Computed values

Sr2Sn(OH)8 [P21/c]
functional: r2SCAN
effective electron mass at 10° to the a direction: 0.44 mₑ
electron mass parallel to the b-axis: 0.47 mₑ
effective electron mass at 10° to the ab-plane normal: 0.48 mₑ

F1 Nb1 O3 Zn1 [C2/m]
functional: r2SCAN
electron mass parallel to the b-axis: 1.2 mₑ
electron effective mass in a direction tilted 4 degrees from the c axis: 9.2 mₑ
conduction-band effective mass 4° off the bc-plane normal: 14 mₑ

Cs3Br3F [C2/m]
functional: r2SCAN+rVV10
electron effective mass along c: 7.7 mₑ

B1 Br1 O3 Zn2 [R-3c]
functional: r2SCAN
electron effective mass in the ab plane: 0.50 mₑ
electron effective mass along c: 0.40 mₑ

C20H22N2NiO10S2 [P-1]
functional: r2SCAN+rVV10
conduction-band effective mass at 5° from [011]: 1.9 mₑ
conduction-band effective mass 19° off the bc-plane normal: 9.2 mₑ

CuHgH2F6 [P21/c]
functional: r2SCAN
effective electron mass at 5° to the ab-plane normal: 3.9 mₑ
effective electron mass at 5° to the a direction: 37 mₑ

C6H18N2O10Te2V2 [P21/c]
functional: r2SCAN+U+rVV10
electron effective mass along c: 6.8 mₑ
electron mass parallel to the b-axis: 12 mₑ

SiP2Se6 [R3]
functional: r2SCAN+rVV10
electron effective mass in the ab plane: 0.24 mₑ
electron effective mass along c: 0.37 mₑ

Li5AgSe3 [C2/c]
functional: r2SCAN
effective electron mass at 9° to the ab-plane normal: 0.24 mₑ
electron effective mass perpendicular to that direction: 0.30 mₑ

magnesium titanium tungsten oxide MgTiWO6 [P-31c]
functional: r2SCAN
electron effective mass in the ab plane: 4.6 mₑ
electron effective mass along c: 13 mₑ

lithium cerium oxide LiCeO2 [P21/c]
functional: r2SCAN+U
conduction-band effective mass 14° off the bc-plane normal: 1.5 mₑ
electron effective mass in a direction tilted 14 degrees from the c axis: 4.5 mₑ
electron mass parallel to the b-axis: 10 mₑ

C8H14Cl4CuN4S2 [P-1]
functional: r2SCAN+rVV10
electron m* (∥ a): 3.1 mₑ
conduction-band effective mass at 5° from [01−1]: 47 mₑ

Ge1 Se1 Sn4 Te4 [R3m]
functional: r2SCAN+rVV10
electron effective mass in the ab plane: 0.26 mₑ
electron effective mass along c: 0.15 mₑ

LaCeAg2O2Se2 [P4mm]
functional: r2SCAN
electron effective mass in the ab plane: 0.30 mₑ
electron effective mass along c: 0.37 mₑ

potassium copper titanium bromide KCuTiBr6 [C2]
functional: r2SCAN+rVV10
conduction-band effective mass 3° off the bc-plane normal: 4.2 mₑ
electron mass parallel to the b-axis: 9.4 mₑ
electron effective mass in a direction tilted 3 degrees from the c axis: 20 mₑ

calcium bismuth oxide CaBi2O4 [Fdd2]
functional: r2SCAN
electron mass parallel to the b-axis: 0.46 mₑ
electron effective mass along c: 0.65 mₑ
electron m* (∥ a): 0.67 mₑ

potassium magnesium beryllium fluoride KMgBe2F8 [P-1]
functional: r2SCAN
conduction-band effective mass at 15° from [1−11]: 13 mₑ
conduction-band effective mass at 12° from [011]: 30 mₑ

Ba1 Cl1 O4 Tc1 [C2/m]
functional: r2SCAN
electron effective mass perpendicular to the ab plane: 3.7 mₑ
electron m* (∥ a): 7.1 mₑ
electron mass parallel to the b-axis: 9.6 mₑ

barium lutetium indium selenide Ba2LuInSe5 [Cmc21]
functional: r2SCAN+rVV10
electron m* (∥ a): 0.18 mₑ
electron effective mass along c: 0.29 mₑ
electron mass parallel to the b-axis: 0.52 mₑ

beryllium aluminum sulfide BeAl2S4 [I-42m]
functional: r2SCAN
electron effective mass in the ab plane: 0.35 mₑ
electron effective mass along c: 0.65 mₑ

cesium sodium molybdenum sulfide Cs3NaMo2S8 [P-3m1]
functional: r2SCAN+rVV10
electron effective mass in the ab plane: 1.7 mₑ
electron effective mass along c: 3.3 mₑ

C5H15NO7P2 [P-1]
functional: r2SCAN+rVV10
conduction-band effective mass at 14° from [110]: 0.84 mₑ
conduction-band effective mass at 5° from [011]: 1.4 mₑ
conduction-band effective mass at 13° from [1−11]: 1.7 mₑ

potassium lanthanum uranium sulfide K4La3US8 [R-3m]
functional: r2SCAN+rVV10
electron effective mass in the ab plane: 0.67 mₑ
electron effective mass along c: 0.83 mₑ

Ba3NpS6 [R-3c]
functional: r2SCAN+rVV10
electron effective mass in the ab plane: 3.3 mₑ
electron effective mass along c: 2.9 mₑ

F5 H9 N3 Ta1 [P21/c]
functional: r2SCAN+rVV10
electron mass parallel to the b-axis: 8.7 mₑ
electron effective mass along c: 12 mₑ

rubidium neodymium samarium selenide Rb4Nd3SmSe8 [R-3m]
functional: r2SCAN+rVV10
electron effective mass in the ab plane: 0.51 mₑ
electron effective mass along c: 0.74 mₑ

F1 La2 N1 Te1 [I-4m2]
functional: r2SCAN
electron effective mass in the ab plane: 0.55 mₑ
electron effective mass along c: 6.3 mₑ

thallium copper manganese chloride Tl2CuMnCl6 [I4/m]
functional: r2SCAN+U
electron effective mass in the ab plane: 0.64 mₑ
electron effective mass along c: 41 mₑ

barium neodymium platinum oxide BaNd2PtO5 [P4/mbm]
functional: r2SCAN
electron effective mass in the ab plane: 0.67 mₑ
electron effective mass along c: 0.91 mₑ

C26H30N12O8 [P-1]
functional: r2SCAN+rVV10
effective electron mass at 3° to the a direction: 1.5 mₑ
electron effective mass in a direction tilted 6 degrees from the c axis: 5.2 mₑ
electron effective mass perpendicular to the ac plane: 25 mₑ

Br1 Cl1 I1 Pu1 [Imm2]
functional: r2SCAN+rVV10
electron mass parallel to the b-axis: 2.8 mₑ
electron m* (∥ a): 7.9 mₑ

Br2 F1 Ga1 Mn1 [P4/mmm]
functional: r2SCAN+U
electron effective mass in the ab plane: 0.34 mₑ
electron effective mass along c: 0.26 mₑ